Calculated properties

PET-OMAD-S (machine-learned potential) run on Ag₂CdGeSe₂Te₂ [C2], ε_biax = +1.5% in the (100) plane, all other strains zero finished: E_strained − E_unstrained = 3.813 meV per atom, average in-plane stress (tensile positive) = 1.390 GPa
DFT (LDA) run on CdHgSTe [P3m1], +1% biaxial strain parallel to (11-20) finished: E_strained − E_unstrained = 1.255 meV per atom, average in-plane stress (tensile positive) = 0.720 GPa
DFT-PBEsol run on Ca3GeO [Imma], +2% uniaxial strain along [100] finished: E_strained − E_unstrained = 2.992 meV per atom, uniaxial stress σ (positive in tension) = 2.312 GPa
PET-OMAD-S (machine-learned potential) run on chalcopyrite zinc germanium arsenide, ε_biax = +3.6% in the (001) plane, all other strains zero finished: E_strained − E_unstrained = 24.58 meV per atom, average in-plane stress (tensile positive) = 4.523 GPa
DFT-r2SCAN run on wurtzite-stannite Ag₂HgSe₄Sn, +2% uniaxial strain parallel to [001] finished: E_strained − E_unstrained = 1.912 meV per atom, uniaxial stress σ (positive in tension) = 1.112 GPa
SCAN run on ordered Sc₀.₅Al₀.₅N [P-4m2], +2% biaxial strain parallel to (001) finished: E_strained − E_unstrained = 6.061 meV per atom, average in-plane stress (tensile positive) = 3.426 GPa
PET-OMat-S (machine-learned potential) run on Nb3Si2 [P4/mbm], -2% biaxial strain in the (110) plane finished: E_strained − E_unstrained = 13.51 meV per atom, average in-plane stress (tensile positive) = -6.900 GPa
DFT-r2SCAN run on Cd3Be2Se4Te [R3m], +2% uniaxial strain along [0001] finished: E_strained − E_unstrained = 2.978 meV per atom, uniaxial stress σ (positive in tension) = 1.912 GPa
SevenNet-l3i5 (machine-learned potential) run on Pd4S [P-421c], +2% uniaxial strain along [110] finished: E_strained − E_unstrained = 1.802 meV per atom, uniaxial stress σ (positive in tension) = 1.919 GPa
DFT-PBEsol run on zinc telluride [P6₄22], +6.75% [0001]/[1-100] shear strain finished: E_strained − E_unstrained = 11.17 meV per atom, shearing stress = 2.096 GPa
SevenNet-l3i5 (machine-learned potential) run on Ge₃SSe₂Y₆ [C2/m], ε_biax = +1.5% in the (001) plane, all other strains zero finished: E_strained − E_unstrained = 4.887 meV per atom, average in-plane stress (tensile positive) = 2.018 GPa
PET-OMAD-S (machine-learned potential) run on As₂In₇P₅ [I-4m2], +1.5% biaxial strain parallel to (100) finished: E_strained − E_unstrained = 4.278 meV per atom, average in-plane stress (tensile positive) = 1.734 GPa
PET-OMAD-S (machine-learned potential) run on V5Pd [C2/m], -2.25% biaxial strain in the (001) plane finished: E_strained − E_unstrained = 9.865 meV per atom, average in-plane stress (tensile positive) = -5.454 GPa
DFT-r2SCAN run on Cd₂PbSe₄Zn [Cm], -0.8% biaxial strain parallel to (010) finished: E_strained − E_unstrained = 0.904 meV per atom, average in-plane stress (tensile positive) = -0.546 GPa
rev-vdW-DF2 run on MoPt₂Se₅Te [Cm], +1.5% axial strain along [010] at fixed cross-section finished: E_strained − E_unstrained = 1.720 meV per atom, uniaxial stress σ (positive in tension) = 1.680 GPa
optB86b-vdW run on ordered Cd₀.₂₅Hg₀.₇₅O [Pm], -2% biaxial strain parallel to (010) finished: E_strained − E_unstrained = 6.423 meV per atom, average in-plane stress (tensile positive) = -3.366 GPa
SevenNet-0 (machine-learned potential) run on AgAcPH [P4/nmm], +2.4% shear strain between [100] and [001] finished: E_strained − E_unstrained = 1.459 meV per atom, shearing stress = 1.038 GPa
r2SCAN+D3(BJ)-ATM run on Al₂In₂N₃P [Cm], +1.5% axial strain along [001] at fixed cross-section finished: E_strained − E_unstrained = 2.336 meV per atom, uniaxial stress σ (positive in tension) = 3.286 GPa
r2SCAN+rVV10 run on FInMoO₄ [C2/m], +1.5% uniaxial strain parallel to [001] (remark: doubtful: it relaxed to a cell whose proportions differ from the given one's by over 8%) finished: E_strained − E_unstrained = 0.082 meV per atom, uniaxial stress σ (positive in tension) = 0.136 GPa
DFT-r2SCAN run on BiIn₂Pd₄SbZr₄ [I-4], +1.5% biaxial strain parallel to (001) finished: E_strained − E_unstrained = 5.564 meV per atom, average in-plane stress (tensile positive) = 2.704 GPa
MS-B86bl run on AlAsHNa [P6₃mc], +1% uniaxial strain parallel to [11-20] finished: E_strained − E_unstrained = 0.562 meV per atom, uniaxial stress σ (positive in tension) = 0.919 GPa
DFT-PBEsol run on Zn4SSe2Te [I-42m], -3% uniaxial strain along [001], other dimensions held finished: E_strained − E_unstrained = 5.727 meV per atom, uniaxial stress σ (positive in tension) = -2.717 GPa
DFT-PBEsol run on Fe₆PdPt [Fm-3m], +0.5% uniaxial strain parallel to [001] finished: E_strained − E_unstrained = 0.043 meV per atom, uniaxial stress σ (positive in tension) = 0.294 GPa
PET-MAD-S 1.6+D3(BJ) (machine-learned potential) run on MoSe₆W₂ [P-6m2], +0.75% biaxial strain parallel to (0001) finished: E_strained − E_unstrained = 1.524 meV per atom, average in-plane stress (tensile positive) = 1.508 GPa
DFT (LDA) run on Ga₂NP [R3m], +3% biaxial strain parallel to (0001) finished: E_strained − E_unstrained = 18.84 meV per atom, average in-plane stress (tensile positive) = 6.225 GPa
PET-MAD-S 1.6 (machine-learned potential) run on Ruddlesden-Popper Ba₂O₄Zr, +2% uniaxial strain parallel to [100] finished: E_strained − E_unstrained = 3.828 meV per atom, uniaxial stress σ (positive in tension) = 3.570 GPa
rigid-ion Morse (force field) run on rhombohedral BaTiO3 [R3m], +1.5% uniaxial strain along [11-20], other dimensions held (remark: doubtful) finished: E_strained − E_unstrained = 2.653 meV per atom, uniaxial stress σ (positive in tension) = 4.377 GPa
r2SCAN+rVV10 run on Cd₅MgS₆ [Cm], -2.4% biaxial strain parallel to (010) finished: E_strained − E_unstrained = 7.520 meV per atom, average in-plane stress (tensile positive) = -2.000 GPa
DFT-r2SCAN run on Ag₂AsS₃ [Imm2], -4.5% biaxial strain parallel to (100) (remark: doubtful) finished: E_strained − E_unstrained = 22.91 meV per atom
DFT-r2SCAN run on chalcopyrite zinc tin nitride [I-42d], +0.5% biaxial strain parallel to (001) finished: E_strained − E_unstrained = 0.354 meV per atom, average in-plane stress (tensile positive) = 0.837 GPa
DFT-PBEsol run on Ca4TeSeF4 [Cmmm], +3% biaxial strain in the (001) plane, other dimensions held finished: E_strained − E_unstrained = 13.15 meV per atom, average in-plane stress (tensile positive) = 3.621 GPa
PET-OMat-S (machine-learned potential) run on ordered Sc₀.₇₅Al₀.₂₅N [R-3m], -1% biaxial strain parallel to (0001) finished: E_strained − E_unstrained = 3.290 meV per atom, average in-plane stress (tensile positive) = -4.994 GPa